First-principles data

Li3Ga7Ge6N16 (space group P63)
functional: r2SCAN
magnetic moment per formula unit: 0.00 μB

CaCu2O2 (space group I41/amd, #141)
functional: r2SCAN
magnetic moment per formula unit: 0.00 μB

B20 MnSi (space group P213, #198)
functional: PBE
magnetic moment per formula unit: 0.96 μB

HfZrCrN3 (space group C2, #5)
functional: PBEsol
remark: another spin order may be lower
magnetic moment per formula unit: 2.25 μB

Fe3Ir3AsP2 (space group Pm)
functional: PBE
remark: another spin order may be lower
magnetic moment per formula unit: 6.16 μB

Mn13Fe3 (space group Amm2)
functional: r2SCAN
magnetic moment per formula unit: 5.84 μB

B35C2N35 (space group Pmm2, #25)
functional: HSE06+D3
magnetic moment per formula unit: 0.00 μB

HfSiSe (space group P4/nmm, #129)
functional: r2SCAN+rVV10
magnetic moment per formula unit: 0.00 μB

CeRu4B4 (space group P42/nmc, #137)
functional: r2SCAN
magnetic moment per formula unit: 0.00 μB

SrIn(BO3)2 (space group R-3, #148)
functional: r2SCAN
magnetic moment per formula unit: 1.0 μB

Y7Cu16TiO32 (space group P1, #1)
functional: r2SCAN+U
remark: the magnetic order is undecided
magnetic moment per formula unit: 3.00 μB

Co2AlSi2 (space group P-3m1)
functional: r2SCAN
magnetic moment per formula unit: 0.00 μB

TiAg2Ga (space group P4/mmm, #123)
functional: PBEsol
remark: another spin order may be lower
magnetic moment per formula unit: 0.91 μB

FeCoAl (space group I4mm, #107)
functional: BEEF-vdW
remark: another spin order may be lower
magnetic moment per formula unit: 3.45 μB

Zn(SeCN)2 (space group P212121, #19)
functional: r2SCAN
magnetic moment per formula unit: 0.00 μB

In4Si3O8 (space group C2, #5)
functional: r2SCAN
magnetic moment per formula unit: 0.00 μB